DFT results

compound; symmetry; functional; current-weighted electron mean free path at 300 K [nm]; current spin polarization (majority spin positive) [%]
HfFe4Al8; I4/mmm; PBEsol; 12; 46
InNi3; #221; PBEsol; 16; 48
Mn6Sn6Y; #191; PBEsol; 18; 60
double perovskite Ba2MnO6Re; -; PBEsol; 2.2; -69
MnCo4Ge6; I-42m; PBEsol; 5.4; 48
BCoFe; #69; PBEsol; 8.0; 67